First-principles data

## La2RhIr4Ge3 in P-4m2
r2SCAN meta-GGA results
per-atom electron population of the occupied Ir(5d) states: 8.0
band center ε_5d − EF of occupied Ir states: -3.04 eV
per-atom electron population of the occupied Ge(4s) states: 1.4
band center ε_4s − EF of occupied Ge states: -9.49 eV
per-atom electron population of the occupied Ge(4p) states: 2.8
band center ε_4p − EF of occupied Ge states: -4.06 eV

## tetragonal YNiSi in I41md
r2SCAN meta-GGA results
per-atom electron population of the occupied Y(4d) states: 2.1
band center ε_4d − EF of occupied Y states: -2.46 eV
per-atom electron population of the occupied Ni(3d) states: 8.9
band center ε_3d − EF of occupied Ni states: -2.06 eV
per-atom electron population of the occupied Si(3p) states: 3.2
band center ε_3p − EF of occupied Si states: -2.72 eV

## MgNb2Co3Bi3 in Cc
r2SCAN meta-GGA results
per-atom electron population of the occupied Bi(6p) states: 3.7
VBM-referenced center of mass of the occupied Bi 6p partial DOS: -3.45 eV

## Sc3Pd2PtGa3 in P-62m
r2SCAN meta-GGA results
per-atom electron population of the occupied Sc(3d) states: 1.8
band center ε_3d − EF of occupied Sc states: -2.19 eV
per-atom electron population of the occupied Pd(4d) states: 9.2
band center ε_4d − EF of occupied Pd states: -3.71 eV
per-atom electron population of the occupied Pt(5d) states: 8.9
band center ε_5d − EF of occupied Pt states: -3.82 eV